Simulation summary

r2SCAN gives NiNb2B3 (#69) a permittivity at 633 nm (ε1) of 7.7 and a permittivity at 633 nm (ε2) of 21.
r2SCAN+rVV10 predicts that RhPdTe6 (#148) has a permittivity at 633 nm (ε1) of -11 and a permittivity at 633 nm (ε2) of 29.
r2SCAN predicts that NbCu2Ge (#123) has a permittivity at 633 nm (ε1) of 9.0 and a permittivity at 633 nm (ε2) of 17.
r2SCAN predicts that RhNi4Ti (#216) has a permittivity at 633 nm (ε1) of -3.6 and a permittivity at 633 nm (ε2) of 33.
r2SCAN gives Sn3Ir4Ba2Sb (#115) a permittivity at 633 nm (ε1) of -3.2 and a permittivity at 633 nm (ε2) of 14.
r2SCAN gives ZnRhNi6 (#123) a permittivity at 633 nm (ε1) of -15 and a permittivity at 633 nm (ε2) of 25.
r2SCAN predicts that AgPt7 (#225) has a permittivity at 633 nm (ε1) of -22 and a permittivity at 633 nm (ε2) of 19.
r2SCAN predicts that InPtRuZr (#119) has a permittivity at 633 nm (ε1) of 12 and a permittivity at 633 nm (ε2) of 26.
r2SCAN predicts that PtGd2 (#62) has a permittivity at 633 nm (ε1) of -2.3 and a permittivity at 633 nm (ε2) of 16.
r2SCAN predicts that Ga2AgCu2 (#65) has a permittivity at 633 nm (ε1) of -13 and a permittivity at 633 nm (ε2) of 18.
r2SCAN predicts that PtV2Nb (#131) has a permittivity at 633 nm (ε1) of -4.4 and a permittivity at 633 nm (ε2) of 34.
r2SCAN predicts that TaBaO3 (#221) has a permittivity at 633 nm (ε1) of -0.76 and a permittivity at 633 nm (ε2) of 0.45.
r2SCAN gives CuMgSi2As4 (#82) a permittivity at 633 nm (ε1) of 8.5 and a permittivity at 633 nm (ε2) of 1.7.
r2SCAN gives Hf4ON (#14) a permittivity at 633 nm (ε1) of 2.1 and a permittivity at 633 nm (ε2) of 13.
r2SCAN gives GaZnTi4C2 (#187) a permittivity at 633 nm (ε1) of 5.6 and a permittivity at 633 nm (ε2) of 13.
r2SCAN gives Ga8Mo2W (#12) a permittivity at 633 nm (ε1) of 24 and a permittivity at 633 nm (ε2) of 19.